Calculated properties

compound, symmetry, theory, result
Ir2Pt, I4/mmm, HSE06, calculated band gap Eg 0.00 eV
Sr2Cu4AgAs3, P-4m2, r2SCAN, Sr-4d N(EF) per eV per Sr atom 0.18; Cu-3d N(EF) per eV per Cu atom 0.14; Ag-4d N(EF) per eV per Ag atom 0.039; As-4s N(EF) per eV per As atom 0.014; As-4p N(EF) per eV per As atom 0.40
NH4NaMnP2O7·3H2O, Cc, r2SCAN+U, elastic stiffness constant C44 21.9 GPa; elastic stiffness constant C55 28.3 GPa; elastic stiffness constant C66 28.2 GPa; elastic stiffness constant C15 -2.5 GPa; elastic stiffness constant C25 -2.1 GPa; elastic stiffness constant C35 -0.6 GPa
KBa2CoO4(O2), Ibam, r2SCAN+U, formation energy -1.77 eV atom⁻¹
Cmc21 BaZnF4(010) on P2/c ScTaO4(110), -, r2SCAN+rVV10, interface separation energy 0.720 J/m^2; shortest interatomic distance across the interface 2.07 Å; interface dipole -0.761 eV
CaCePt4, F-43m, r2SCAN, unscreened Drude ħω_p 3.62 eV; solar absorptivity of the opaque material 40 %; daylight transmission at 10 nm thickness 24 %; average interband ε₂ between 800 and 2500 nm 40
MgAgZn, Immm, r2SCAN, Ag-4d N(EF) per eV per Ag atom 0.030; Zn-3d N(EF) per eV per Zn atom 0.005
Na4CdO3, I-4m2, derived from G₀W₀@HSE06, ΔEg (G₀W₀ − HSE06) 1.14 eV